{"formula": "HfGeO4", "sg": "I41/amd", "xc": "HSE06+BSE", "refractive index at 589 nm with excitons": 2.052}
{"formula": "GaAlSSe2", "sg": "Cc", "case": "-4.5% biaxial strain in the (001) plane", "xc": "HSE06+BSE", "refractive index at 589 nm with excitons": 2.800}
{"formula": "BaHBrCl", "sg": "Pm, No. 6", "case": "pressurized to 2 GPa", "xc": "HSE06+BSE", "refractive index at 589 nm with excitons": 1.973}
{"formula": "CdB2GeO6", "sg": "R-3, No. 148", "case": "cell parameters taken from MgB2GeO6", "xc": "HSE06+BSE", "refractive index at 589 nm with excitons": 1.921}
{"formula": "orthorhombic perovskite ZrCaO3", "case": "pressurized to 12 GPa", "xc": "G0W0+BSE", "refractive index at 589 nm with excitons": 2.088, "measured": "ZrCaO3 (orthorhombic perovskite, Pnma) at ambient pressure: refractive index 2.05 (at 589 nm, least principal value)"}
{"formula": "ScKO2", "sg": "P63/mmc, No. 194", "case": "cell parameters taken from RbScO2", "xc": "HSE06+BSE", "refractive index at 589 nm with excitons": 2.035}
{"formula": "ZnO", "sg": "P63/m", "xc": "G0W0+BSE", "refractive index at 589 nm with excitons": 1.951, "measured": "ZnO (P63mc): refractive index 2 (visible)"}
{"formula": "Sc7YSr4O16", "sg": "Pm, No. 6", "case": "pressurized to 8 GPa", "xc": "HSE06+BSE", "refractive index at 589 nm with excitons": 2.115}